Formula, Symmetry, Theory, Result
Ba₂PdIrO₆, C2/m, r2SCAN meta-GGA, average Bader volume per Ba atom 23.6 Å^3; average Bader volume per Pd atom 11.4 Å^3; average Bader volume per Ir atom 11.9 Å^3; average Bader volume per O atom 13.3 Å^3
ScFe₂GeC, Cmcm, r2SCAN meta-GGA, average Bader volume per Sc atom 10.3 Å^3; average Bader volume per Fe atom 12.1 Å^3; average Bader volume per Ge atom 17.3 Å^3; average Bader volume per C atom 13.5 Å^3
C₁₀H₁₀Br₂Cl₄CoN₂, P1̄, r2SCAN+rVV10, average Bader volume per N atom 13.7 Å^3; average Bader volume per H atom 5.2 Å^3; average Bader volume per Co atom 12.9 Å^3; average Bader volume per C atom 10.5 Å^3; average Bader volume per Br atom 35.7 Å^3; average Bader volume per Cl atom 33.2 Å^3
RbKTeSe₄, Cm, r2SCAN+rVV10, average Bader volume per Rb atom 26.6 Å^3; average Bader volume per K atom 21.9 Å^3; average Bader volume per Te atom 34.2 Å^3; average Bader volume per Se atom 33.2 Å^3
K2Te2, P-62m, r2SCAN+rVV10, average Bader volume per K atom 24.1 Å^3; average Bader volume per Te atom 56.4 Å^3
Sc₃Pd₁₂Al, P4/mmm, r2SCAN meta-GGA, average Bader volume per Sc atom 9.9 Å^3; average Bader volume per Pd atom 17.4 Å^3; average Bader volume per Al atom 7.5 Å^3
SnBi, I4̄m2, r2SCAN+rVV10, average Bader volume per Sn atom 28.6 Å^3; average Bader volume per Bi atom 32.1 Å^3
MoCr₂Ni₉, P4/mmm, r2SCAN meta-GGA, average Bader volume per Mo atom 12.6 Å^3; average Bader volume per Cr atom 9.9 Å^3; average Bader volume per Ni atom 11.4 Å^3